First-principles data

crystal & symmetry & system & theory & result \\
\hline
BiCoRh2 & I4/mmm, tetragonal & - & r2SCAN & lowest optical phonon at the zone centre (negative if imaginary) 90.53 cm⁻¹ \\
cubic perovskite strontium ferrate(IV) & - & - & PBEsol & lowest optical phonon at the zone centre (negative if imaginary) 165.2 cm⁻¹ \\
CsIO4 & F-43m, cubic & - & PBEsol & lowest optical phonon at the zone centre (negative if imaginary) -84.28 cm⁻¹; mean electronic relative permittivity 2.464; long-wavelength refractive index (mean over directions) 1.570; birefringence (extraordinary less ordinary index) 0.000 \\
As3GaIn4P2 & R3m, rhombohedral & - & SG4 & lowest optical phonon at the zone centre (negative if imaginary) 30.70 cm⁻¹ \\
B2CaHfO6 & R-3c, rhombohedral & - & PBEsol & lowest optical phonon at the zone centre (negative if imaginary) 48.10 cm⁻¹; mean electronic relative permittivity 3.427; long-wavelength refractive index (mean over directions) 1.851; birefringence (extraordinary less ordinary index) -0.137 \\
GaNbZn2 & P4/mmm, tetragonal & uniaxial strain ∥ [100]: -2.25% & PET-OMat-S (machine-learned potential) & lowest optical phonon at the zone centre (negative if imaginary) 138.2 cm⁻¹ \\
Mo3Nb2 & I4/mmm, tetragonal & - & SevenNet-0 (machine-learned potential) & lowest optical phonon at the zone centre (negative if imaginary) 95.53 cm⁻¹ \\
La2LiNbO6 & P21/c, monoclinic & shear strain of +1.5% between the [001] and [010] directions & HSE06 & lowest optical phonon at the zone centre (negative if imaginary) 66.25 cm⁻¹ \\
InSc2Zr & P4/mmm, tetragonal & - & HSE06 & lowest optical phonon at the zone centre (negative if imaginary) 111.7 cm⁻¹ \\
AlF6Rh & R-3, rhombohedral & uniaxial strain ∥ [1-100]: +3% & r2SCAN & lowest optical phonon at the zone centre (negative if imaginary) 158.2 cm⁻¹; mean electronic relative permittivity 2.663; long-wavelength refractive index (mean over directions) 1.632 \\
As2Ga3InSb2 & Amm2, orthorhombic & pressurized to 8 GPa & r2SCAN & lowest optical phonon at the zone centre (negative if imaginary) 27.00 cm⁻¹ \\
AsCuMg & P63mc, hexagonal & - & r2SCAN & lowest optical phonon at the zone centre (negative if imaginary) 34.02 cm⁻¹ \\